Simulation summary

Calculations on Cd$_2$Hg$_2$Zn$_4$SeS$_7$ [#6] with Stillinger-Weber (force field) yield a cell volume V of 362.7 Å³, a number of formula units Z of 1 and a volume per atom of 22.67 Å³.

With PBEsol, we obtain for Sr$_2$ScNbO$_6$ [#123] a cell volume V of 131.2 Å³ and a number of formula units Z of 1.